Calculated properties

Hf2TaTiO8 (C222) was studied in r2SCAN, where its E<sub>f</sub> equals -3.52 eV atom⁻¹.